Computed values

At the r2SCAN + spin-orbit coupling level, Pb1 Se3 (P2$_{1}$/m) (remark: The undoped crystal's own electrons and holes change the coefficient by 10 μV/K or more up to 10¹⁸ per cm³ at 300 K, up to 10¹⁹ at 600 K and up to 10²⁰ at 900 K, and the second set's often at heavier doping and lower temperature too. Those values hang on the gap, and on giving electrons and holes the same relaxation time. r2SCAN usually makes a gap too narrow. HSE06 gives these bands a gap of 0.39 eV) shows an undoped σ/τ along the least conducting axis at 300 K of 0.020 ×10¹⁸ per Ω m s, an undoped σ/τ along the least conducting axis at 600 K of 0.60 ×10¹⁸ per Ω m s and an undoped σ/τ along the least conducting axis at 900 K of 2.1 ×10¹⁸ per Ω m s. According to r2SCAN + spin-orbit coupling, K1 Mo3 S3 (P6$_{3}$/m) (remark: The undoped crystal's own electrons and holes change the coefficient by 10 μV/K or more up to 10²⁰ per cm³ at 300 K, up to 10²⁰ at 600 K and up to 10²⁰ at 900 K, and the second set's often at heavier doping and lower temperature too. Those values, of which some even have their sign reversed, hang on the overlap, and on giving electrons and holes the same relaxation time. r2SCAN can close a real gap. HSE06 gives these bands no gap) has an a-axis electrical conductivity per relaxation time σ/τ of the undoped material at 300 K of 0.031 ×10¹⁸ per Ω m s, an a-axis electrical conductivity per relaxation time σ/τ of the undoped material at 600 K of 0.037 ×10¹⁸ per Ω m s, an a-axis electrical conductivity per relaxation time σ/τ of the undoped material at 900 K of 0.054 ×10¹⁸ per Ω m s, an intrinsic c-axis conductivity per unit relaxation time (σ$_{c}$/τ) at T = 300 K of 190 ×10¹⁸ per Ω m s, an intrinsic c-axis conductivity per unit relaxation time (σ$_{c}$/τ) at T = 600 K of 230 ×10¹⁸ per Ω m s and an intrinsic c-axis conductivity per unit relaxation time (σ$_{c}$/τ) at T = 900 K of 230 ×10¹⁸ per Ω m s. According to r2SCAN + spin-orbit coupling, Ni1 Se5 Ta2 (Cmcm) (remark: The undoped crystal's own electrons and holes change the coefficient by 10 μV/K or more up to 10²⁰ per cm³ at 300 K, up to 10²¹ at 600 K and up to 10²¹ at 900 K, and the second set's often at heavier doping and lower temperature too. Those values, of which some even have their sign reversed, hang on the overlap, and on giving electrons and holes the same relaxation time. r2SCAN can close a real gap) has an intrinsic electrical conductivity divided by the relaxation time at 300 K of 19 ×10¹⁸ per Ω m s, an intrinsic electrical conductivity divided by the relaxation time at 600 K of 27 ×10¹⁸ per Ω m s and an intrinsic electrical conductivity divided by the relaxation time at 900 K of 34 ×10¹⁸ per Ω m s. At the r2SCAN + spin-orbit coupling level, As2 Ba2 Mg1 (Cmc2$_{1}$) (remark: The undoped crystal's own electrons and holes change the coefficient by 10 μV/K or more up to 10¹⁸ per cm³ at 900 K, and the second set's often at heavier doping and lower temperature too. Those values hang on the gap, and on giving electrons and holes the same relaxation time. r2SCAN usually makes a gap too narrow. HSE06 gives these bands a gap of 1.40 eV) shows an a-axis electrical conductivity per relaxation time σ/τ of the undoped material at 600 K of 9.5e-05 ×10¹⁸ per Ω m s, an a-axis electrical conductivity per relaxation time σ/τ of the undoped material at 900 K of 0.0077 ×10¹⁸ per Ω m s, an intrinsic σ/τ along b at 600 K of 2.3e-05 ×10¹⁸ per Ω m s, an intrinsic σ/τ along b at 900 K of 0.0017 ×10¹⁸ per Ω m s, an intrinsic c-axis conductivity per unit relaxation time (σ$_{c}$/τ) at T = 600 K of 3.2e-05 ×10¹⁸ per Ω m s and an intrinsic c-axis conductivity per unit relaxation time (σ$_{c}$/τ) at T = 900 K of 0.0029 ×10¹⁸ per Ω m s. At the r2SCAN + spin-orbit coupling level, Ba3 Cu2 Mg2 Sb4 (P$\bar{3}$m1) (remark: The undoped crystal's own electrons and holes change the coefficient by 10 μV/K or more up to 10¹⁹ per cm³ at 600 K and up to 10¹⁹ at 900 K, and the second set's often at heavier doping and lower temperature too. Those values hang on the gap, and on giving electrons and holes the same relaxation time. r2SCAN usually makes a gap too narrow. HSE06 gives these bands a gap of 0.56 eV) shows an intrinsic electrical conductivity divided by the relaxation time at 300 K of 0.011 ×10¹⁸ per Ω m s, an intrinsic electrical conductivity divided by the relaxation time at 600 K of 0.41 ×10¹⁸ per Ω m s and an intrinsic electrical conductivity divided by the relaxation time at 900 K of 1.6 ×10¹⁸ per Ω m s. At the r2SCAN + spin-orbit coupling level, As2 Ba2 Ca2 O1 (I4/mmm) (remark: The undoped crystal's own electrons and holes change the coefficient by 10 μV/K or more up to 10¹⁸ per cm³ at 900 K, and the second set's often at heavier doping and lower temperature too. Those values hang on the gap, and on giving electrons and holes the same relaxation time. r2SCAN usually makes a gap too narrow. HSE06 gives these bands a gap of 0.97 eV) shows an intrinsic electrical conductivity divided by the relaxation time at 600 K of 0.0037 ×10¹⁸ per Ω m s and an intrinsic electrical conductivity divided by the relaxation time at 900 K of 0.064 ×10¹⁸ per Ω m s. According to r2SCAN + spin-orbit coupling, Cu2InAlSe2S2 (C2) (remark: The undoped crystal's own electrons and holes change the coefficient by 10 μV/K or more up to 10¹⁸ per cm³ at 900 K, and the second set's often at heavier doping and lower temperature too. Those values hang on the gap, and on giving electrons and holes the same relaxation time. r2SCAN usually makes a gap too narrow. HSE06 gives these bands a gap of 1.71 eV) has an intrinsic electrical conductivity divided by the relaxation time at 600 K of 0.00095 ×10¹⁸ per Ω m s and an intrinsic electrical conductivity divided by the relaxation time at 900 K of 0.036 ×10¹⁸ per Ω m s. At the HSE06 + spin-orbit coupling level, Cd1 Hg2 Se1 Te2 (Cmc2$_{1}$) shows an a-axis electrical conductivity per relaxation time σ/τ of the undoped material at 300 K of 0.0082 ×10¹⁸ per Ω m s, an a-axis electrical conductivity per relaxation time σ/τ of the undoped material at 600 K of 0.23 ×10¹⁸ per Ω m s, an a-axis electrical conductivity per relaxation time σ/τ of the undoped material at 900 K of 0.80 ×10¹⁸ per Ω m s, an intrinsic σ/τ along b at 300 K of 0.0075 ×10¹⁸ per Ω m s, an intrinsic σ/τ along b at 600 K of 0.21 ×10¹⁸ per Ω m s and an intrinsic σ/τ along b at 900 K of 0.75 ×10¹⁸ per Ω m s. At the r2SCAN + spin-orbit coupling level, zuktamrurite (FeP$_{2}$) (remark: The undoped crystal's own electrons and holes change the coefficient by 10 μV/K or more up to 10¹⁹ per cm³ at 600 K and up to 10²⁰ at 900 K, and the second set's often at heavier doping and lower temperature too. Those values, of which some even have their sign reversed, hang on the gap, and on giving electrons and holes the same relaxation time. r2SCAN usually makes a gap too narrow. HSE06 gives these bands a gap of 1.54 eV) shows an intrinsic electrical conductivity divided by the relaxation time at 600 K of 0.028 ×10¹⁸ per Ω m s and an intrinsic electrical conductivity divided by the relaxation time at 900 K of 0.45 ×10¹⁸ per Ω m s. At the r2SCAN + spin-orbit coupling level, Ge2 S1 Se1 (Pmc2$_{1}$) (remark: The undoped crystal's own electrons and holes change the coefficient by 10 μV/K or more up to 10¹⁸ per cm³ at 900 K, and the second set's often at heavier doping and lower temperature too. Those values hang on the gap, and on giving electrons and holes the same relaxation time. r2SCAN usually makes a gap too narrow. HSE06 gives these bands a gap of 1.51 eV) shows an a-axis electrical conductivity per relaxation time σ/τ of the undoped material at 600 K of 4.3e-05 ×10¹⁸ per Ω m s, an a-axis electrical conductivity per relaxation time σ/τ of the undoped material at 900 K of 0.0054 ×10¹⁸ per Ω m s, an intrinsic σ/τ along b at 600 K of 4.8e-05 ×10¹⁸ per Ω m s, an intrinsic σ/τ along b at 900 K of 0.0058 ×10¹⁸ per Ω m s, an intrinsic c-axis conductivity per unit relaxation time (σ$_{c}$/τ) at T = 600 K of 0.00013 ×10¹⁸ per Ω m s and an intrinsic c-axis conductivity per unit relaxation time (σ$_{c}$/τ) at T = 900 K of 0.014 ×10¹⁸ per Ω m s. According to HSE06 + spin-orbit coupling, In1 Sb1 Se1 (Cm) has an intrinsic electrical conductivity in the most conductive direction divided by the relaxation time at 900 K of 0.00081 ×10¹⁸ per Ω m s, an undoped electrical conductivity over relaxation time along the second principal axis at 900 K of 0.00058 ×10¹⁸ per Ω m s and an undoped σ/τ along the least conducting axis at 900 K of 0.00055 ×10¹⁸ per Ω m s. According to r2SCAN + spin-orbit coupling, Na2AgSb (Cmcm) (remark: The undoped crystal's own electrons and holes change the coefficient by 10 μV/K or more up to 10¹⁸ per cm³ at 900 K, and the second set's often at heavier doping and lower temperature too. Those values hang on the gap, and on giving electrons and holes the same relaxation time. r2SCAN usually makes a gap too narrow. HSE06 gives these bands a gap of 0.99 eV) has an intrinsic electrical conductivity divided by the relaxation time at 600 K of 0.0016 ×10¹⁸ per Ω m s and an intrinsic electrical conductivity divided by the relaxation time at 900 K of 0.053 ×10¹⁸ per Ω m s. At the HSE06 + spin-orbit coupling level, Ag2 Ba1 S3 Sn1 Te1 (P1) shows an intrinsic electrical conductivity divided by the relaxation time at 600 K of 7.9e-06 ×10¹⁸ per Ω m s and an intrinsic electrical conductivity divided by the relaxation time at 900 K of 0.0011 ×10¹⁸ per Ω m s. According to r2SCAN + spin-orbit coupling, Ag1 La1 Sn1 Te3 (P2$_{1}$/m) (remark: The undoped crystal's own electrons and holes change the coefficient by 10 μV/K or more up to 10¹⁸ per cm³ at 900 K, and the second set's often at heavier doping and lower temperature too. Those values hang on the gap, and on giving electrons and holes the same relaxation time. r2SCAN usually makes a gap too narrow. HSE06 gives these bands a gap of 1.11 eV) has an intrinsic electrical conductivity in the most conductive direction divided by the relaxation time at 600 K of 0.00094 ×10¹⁸ per Ω m s, an intrinsic electrical conductivity in the most conductive direction divided by the relaxation time at 900 K of 0.034 ×10¹⁸ per Ω m s, an undoped electrical conductivity over relaxation time along the second principal axis at 600 K of 0.00050 ×10¹⁸ per Ω m s, an undoped electrical conductivity over relaxation time along the second principal axis at 900 K of 0.018 ×10¹⁸ per Ω m s, an undoped σ/τ along the least conducting axis at 600 K of 0.00025 ×10¹⁸ per Ω m s and an undoped σ/τ along the least conducting axis at 900 K of 0.0098 ×10¹⁸ per Ω m s. According to HSE06 + spin-orbit coupling, Ge2 Ir1 Y1 (Immm) has an a-axis electrical conductivity per relaxation time σ/τ of the undoped material at 300 K of 420 ×10¹⁸ per Ω m s, an a-axis electrical conductivity per relaxation time σ/τ of the undoped material at 600 K of 420 ×10¹⁸ per Ω m s, an a-axis electrical conductivity per relaxation time σ/τ of the undoped material at 900 K of 420 ×10¹⁸ per Ω m s, an intrinsic σ/τ along b at 300 K of 85 ×10¹⁸ per Ω m s, an intrinsic σ/τ along b at 600 K of 87 ×10¹⁸ per Ω m s and an intrinsic σ/τ along b at 900 K of 90 ×10¹⁸ per Ω m s. According to HSE06 + spin-orbit coupling, Te5 Zr1 (Cmcm) has an a-axis electrical conductivity per relaxation time σ/τ of the undoped material at 300 K of 1.4 ×10¹⁸ per Ω m s, an a-axis electrical conductivity per relaxation time σ/τ of the undoped material at 600 K of 8.6 ×10¹⁸ per Ω m s and an a-axis electrical conductivity per relaxation time σ/τ of the undoped material at 900 K of 22 ×10¹⁸ per Ω m s.